{"compound": "barium copper arsenide BaCu₃As₃", "space_group": "Pm-3n", "method": "r2SCAN", "convex hull distance ΔE_hull [meV per atom]": 49, "cohesive energy [eV/atom]": 3.61, "total DOS at the Fermi energy [per eV per atom]": 0.47, "unrenormalized Sommerfeld coefficient γ_0 [mJ/(mol K²)]": 7.77, "density ρ [g/cm3]": 6.19}
{"compound": "Ca-Rh-Ir compound CaRhIr", "space_group": "Imma", "method": "r2SCAN", "convex hull distance ΔE_hull [meV per atom]": 3, "cohesive energy [eV/atom]": 5.38, "total DOS at the Fermi energy [per eV per atom]": 0.83, "unrenormalized Sommerfeld coefficient γ_0 [mJ/(mol K²)]": 5.91, "density ρ [g/cm3]": 10.49, "formation energy with SOC [eV/atom]": -0.500}
{"compound": "Pt-Co-Pd compound PtCo₂Pd", "space_group": "P4mm", "system": "on the lattice of FeCo2Pd", "method": "PBEsol+DMFT", "electronic specific heat coefficient [mJ/(mol K²)]": 57.52}
{"compound": "Na4Sc3PaTe8", "space_group": "R-3m", "method": "r2SCAN+rVV10", "convex hull distance ΔE_hull [meV per atom]": 20, "cohesive energy [eV/atom]": 4.06, "total DOS at the Fermi energy [per eV per atom]": 0.36, "unrenormalized Sommerfeld coefficient γ_0 [mJ/(mol K²)]": 13.8, "density ρ [g/cm3]": 5.23, "formation energy with SOC [eV/atom]": -1.301}
{"compound": "Ti-Zn-Ga compound Ti₂ZnGa", "space_group": "P4/mmm", "system": "+2.4% biaxial strain in the (001) plane", "method": "PBEsol+DMFT", "electronic specific heat coefficient [mJ/(mol K²)]": 12.340}
{"compound": "ordered NiSe₁.₅S₀.₅", "space_group": "C2/m", "method": "PBEsol+DMFT", "electronic specific heat coefficient [mJ/(mol K²)]": 3.594}
{"compound": "ordered TaW₄.₅Mo₀.₅ (10-10) surface", "space_group": "P-3m1", "system": "3.9 Å film", "method": "PBEsol+DMFT", "electronic specific heat coefficient [mJ/(mol K²)]": 10.062}
{"compound": "Zr-Bi compound Zr₇Bi₂", "space_group": "P-62m", "method": "r2SCAN", "convex hull distance ΔE_hull [meV per atom]": 67, "cohesive energy [eV/atom]": 5.15, "total DOS at the Fermi energy [per eV per atom]": 0.70, "unrenormalized Sommerfeld coefficient γ_0 [mJ/(mol K²)]": 14.76, "density ρ [g/cm3]": 8.20, "formation energy with SOC [eV/atom]": -0.199}
{"compound": "strontium zirconium tin oxide Sr₂ZrSnO₆", "space_group": "P2₁/c", "method": "r2SCAN", "heat capacity at 50 K and constant volume [J/(mol K)]": 36, "heat capacity at 100 K and constant volume [J/(mol K)]": 96, "heat capacity at 200 K and constant volume [J/(mol K)]": 168, "heat capacity at 298 K and constant volume [J/(mol K)]": 202, "heat capacity at 600 K and constant volume [J/(mol K)]": 235, "heat capacity at 1000 K and constant volume [J/(mol K)]": 244}
{"compound": "L21 CeCu₂In", "method": "r2SCAN", "heat capacity at 50 K and constant volume [J/(mol K)]": 50.8, "heat capacity at 100 K and constant volume [J/(mol K)]": 82.0, "heat capacity at 200 K and constant volume [J/(mol K)]": 94.8, "heat capacity at 298 K and constant volume [J/(mol K)]": 97.6, "heat capacity at 600 K and constant volume [J/(mol K)]": 99.2, "heat capacity at 1000 K and constant volume [J/(mol K)]": 99.6}
{"compound": "GaSn2Bi", "space_group": "P4/mmm", "method": "r2SCAN+rVV10", "convex hull distance ΔE_hull [meV per atom]": 208, "cohesive energy [eV/atom]": 2.92, "total DOS at the Fermi energy [per eV per atom]": 0.42, "unrenormalized Sommerfeld coefficient γ_0 [mJ/(mol K²)]": 4.00, "density ρ [g/cm3]": 8.15, "formation energy with SOC [eV/atom]": 0.216}
{"compound": "Y-Mg-Pd compound Y₃MgPd₄", "space_group": "P4/mmm", "method": "r2SCAN", "convex hull distance ΔE_hull [meV per atom]": 44, "cohesive energy [eV/atom]": 4.63, "total DOS at the Fermi energy [per eV per atom]": 0.48, "unrenormalized Sommerfeld coefficient γ_0 [mJ/(mol K²)]": 8.96, "density ρ [g/cm3]": 7.37}